Calculated properties

Q: What does DFT-r2SCAN give for DyAl2Si2 (P-3m1) (remark: 4f moments left out)?
A: The net magnetic moment is 0.00 μB per formula unit.

Q: What does DFT-PBE give for CoCrGe2 (P21) (remark: another spin order may be lower)?
A: The net magnetic moment is 0.90 μB/formula unit.

Q: What does DFT-r2SCAN give for stillwellite-type LaGeBO5 (P31)?
A: The total magnetic moment per formula unit is 0.00 μB.

Q: What does r2SCAN+rVV10 give for La6MgInC2 (Pmc21)?
A: The net magnetisation per formula unit is 0.00 μ_B.

Q: What does DFT-r2SCAN give for Cs3Fe2GaO6 (P21)?
A: The magnetic moment is 0.00 μB/formula unit.

Task: estimate the r2SCAN+rVV10 result for ZnAl2SiP4 (P-42m).
Answer: net magnetic moment 0.00 μB/formula unit

Task: estimate the DFT-PBEsol result for CoNi (P-6m2).
Answer: net magnetic moment 2.3 μB per formula unit

Task: estimate the DFT-PBEsol result for fluorite-type CrO2 (Fm-3m) (remark: another spin order may be lower).
Answer: net magnetic moment 2.00 μB per formula unit

Q: What does DFT-PBEsol give for MnFePtNi5 (Amm2) (remark: another spin order may be lower)?
A: The net magnetic moment is 9.60 μB per formula unit.

Q: What does DFT-r2SCAN give for MgAl2SnO6 (Pna21)?
A: The net magnetisation per formula unit is 0.00 μ_B.

Task: estimate the DFT-r2SCAN result for VCo8 (I4/mmm) (remark: doubtful).
Answer: total spin moment 11.72 μB per formula unit

Task: estimate the PBE+U result for CsRb2Fe2F9 (P63/mmc) (remark: another spin order may be lower).
Answer: net moment 10.00 μB/formula unit

Task: estimate the DFT-r2SCAN result for Sc8B8N3Cl (R3m).
Answer: total magnetic moment 0.00 μB per formula unit

Task: estimate the DFT-r2SCAN result for VAu (I41/amd).
Answer: net moment 0.00 μB/formula unit

Q: What does revTPSS give for YCrB4 (Pbam)?
A: The net moment per formula unit is 0.00 μB.

Task: estimate the DFT-HSE06 result for Li2Ti3Pt2AuAl3 (Imm2).
Answer: total spin moment per formula unit 0.00 μB

Q: What does r2SCAN+rVV10 give for Li8BaCd (C2/m)?
A: The magnetic moment is 0.27 μB per formula unit.

Q: What does DFT-r2SCAN give for ThCu2Sn2 (P4/nmm)?
A: The magnetic moment is 0.00 μB per formula unit.

Q: What does DFT-r2SCAN give for Th3GeO8 (I-42m)?
A: The magnetic moment is 0.00 μB per formula unit.

Task: estimate the DFT-r2SCAN result for Mo3Re3Si2B (P-62m).
Answer: net magnetic moment 0.00 μB per formula unit

Task: estimate the sX-LDA result for Ba2SrRuO6 (R-3) (remark: another spin order may be lower).
Answer: total spin moment per formula unit 2.0 μB

Q: What does r2SCANh give for Ca3Pd2Sn2 (Pbcm)?
A: The total magnetic moment per formula unit is 0.00 μB.

Task: estimate the DFT-r2SCAN result for rhombohedral K2Sn2O3 (R-3m).
Answer: magnetic moment 0.00 μB per formula unit

Task: estimate the DFT-PBE result for Ni2VAl (Fm-3m).
Answer: net magnetic moment 0.00 μB/formula unit